Simulation summary

compound, space group, functional, result
Hf4Zr2In3C3, C2/c, r2SCAN meta-GGA, Vzz(Zr) 4.75 ×10²¹ V/m²; EFG asymmetry (Zr) 0.03; magnitude of the Zr quadrupole coupling constant 20.2 MHz; highest NQR transition frequency for Zr 6.07 MHz
Sc7InS5, Cmcm, r2SCAN meta-GGA, Vzz(In) 8.25 ×10²¹ V/m²; EFG asymmetry (In) 0.04; magnitude of the In quadrupole coupling constant 154 MHz; highest NQR transition frequency for In 25.7 MHz
KNp6O18, P1, r²SCAN+U, Vzz(K) 0.142 ×10²¹ V/m²; EFG asymmetry (K) 0.78; magnitude of the K quadrupole coupling constant 0.207 MHz; highest NQR transition frequency for K 0.113 MHz
Y4GaSe2S, P2/m, r2SCAN meta-GGA, Vzz(Ga) 3.88 ×10²¹ V/m²; EFG asymmetry (Ga) 0.12; magnitude of the Ga quadrupole coupling constant 16.0 MHz; highest NQR transition frequency for Ga 8.03 MHz; Vzz(S) -1.44 ×10²¹ V/m²; EFG asymmetry (S) 0.50
Ba4BiSe2, I4_1/amd, r²SCAN+rVV10, Vzz(Ba) -2.20 ×10²¹ V/m²; EFG asymmetry (Ba) 0.49; magnitude of the Ba quadrupole coupling constant 12.6 MHz; highest NQR transition frequency for Ba 6.54 MHz; Vzz(Bi) 4.38 ×10²¹ V/m²; EFG asymmetry (Bi) 0.00
Cs2AgAsI6, Fm-3m, r²SCAN+rVV10, Vzz(Cs) 0.00 ×10²¹ V/m²; Vzz(Ag) 0.00 ×10²¹ V/m²; Vzz(As) 0.00 ×10²¹ V/m²; Vzz(I) 60.2 ×10²¹ V/m²; EFG asymmetry (I) 0.00; magnitude of the I quadrupole coupling constant 1002 MHz
NaMg4Pd5, P4/mmm, r2SCAN meta-GGA, Vzz(Na) -1.19 ×10²¹ V/m²; EFG asymmetry (Na) 0.00; magnitude of the Na quadrupole coupling constant 3.00 MHz; highest NQR transition frequency for Na 1.50 MHz
CrRhPd2, P4/mmm, r2SCAN meta-GGA, Vzz(Cr) 0.30 ×10²¹ V/m²; EFG asymmetry (Cr) 0.00; magnitude of the Cr quadrupole coupling constant 1.08 MHz; highest NQR transition frequency for Cr 0.542 MHz; Vzz(Rh) -0.73 ×10²¹ V/m²; EFG asymmetry (Rh) 0.00
Sc6CoAs2, P-62m, r2SCAN meta-GGA, Vzz(Co) 3.62 ×10²¹ V/m²; EFG asymmetry (Co) 0.00; magnitude of the Co quadrupole coupling constant 36.7 MHz; highest NQR transition frequency for Co 7.87 MHz; Vzz(As) -0.75 ×10²¹ V/m²; EFG asymmetry (As) 0.00
Cu2InAlSe2S2, C2, r2SCAN meta-GGA, Vzz(In) 2.26 ×10²¹ V/m²; EFG asymmetry (In) 0.25; magnitude of the In quadrupole coupling constant 42.1 MHz; highest NQR transition frequency for In 6.98 MHz; Vzz(Al) -0.34 ×10²¹ V/m²; EFG asymmetry (Al) 0.02
BaSr2GaO4F, I4/mcm, r2SCAN meta-GGA, Vzz(Ba) 6.14 ×10²¹ V/m²; EFG asymmetry (Ba) 0.00; magnitude of the Ba quadrupole coupling constant 35.0 MHz; highest NQR transition frequency for Ba 17.5 MHz; Vzz(Sr) 3.00 ×10²¹ V/m²; EFG asymmetry (Sr) 0.63
C12H18Cl4N2OZn, P-1, r²SCAN+rVV10, Vzz(Zn) 1.81 ×10²¹ V/m²; EFG asymmetry (Zn) 0.71; magnitude of the Zn quadrupole coupling constant 5.34 MHz; highest NQR transition frequency for Zn 1.48 MHz; Vzz(O) -12.7 ×10²¹ V/m²; EFG asymmetry (O) 0.89